We ran DFT (r2SCAN) on tetragonal CuMg<sub>2</sub>AlSe<sub>4</sub> (I-42m, #121) and found that its isochoric heat capacity (50 K) is 60.0 J/(mol K), its isochoric heat capacity (100 K) is 116.0 J/(mol K), its isochoric heat capacity (200 K) is 167.2 J/(mol K), its isochoric heat capacity (298 K) is 183.2 J/(mol K), its isochoric heat capacity (600 K) is 195.2 J/(mol K) and its isochoric heat capacity (1000 K) is 197.6 J/(mol K).
We ran DFT (r2SCAN) on Sr3Mg2Cu2As4 (P-3m1) and found that its isochoric heat capacity (50 K) is 91 J/(mol K), its isochoric heat capacity (100 K) is 187 J/(mol K), its isochoric heat capacity (200 K) is 245 J/(mol K), its isochoric heat capacity (298 K) is 261 J/(mol K), its isochoric heat capacity (600 K) is 271 J/(mol K) and its isochoric heat capacity (1000 K) is 273 J/(mol K).
We ran r²SCAN+U on GaCrMoO6 (P42nm) and found that its isochoric heat capacity (50 K) is 14.4 J/(mol K), its isochoric heat capacity (100 K) is 53.1 J/(mol K), its isochoric heat capacity (200 K) is 124.2 J/(mol K), its isochoric heat capacity (298 K) is 163.8 J/(mol K), its isochoric heat capacity (600 K) is 205.2 J/(mol K) and its isochoric heat capacity (1000 K) is 216.9 J/(mol K).
We ran DFT (r2SCAN) on tetragonal Zn<sub>2</sub>GeSiAs<sub>4</sub> (I-4, #82) and found that its isochoric heat capacity (50 K) is 52.0 J/(mol K), its isochoric heat capacity (100 K) is 112.0 J/(mol K), its isochoric heat capacity (200 K) is 165.6 J/(mol K), its isochoric heat capacity (298 K) is 182.4 J/(mol K), its isochoric heat capacity (600 K) is 195.2 J/(mol K) and its isochoric heat capacity (1000 K) is 197.6 J/(mol K).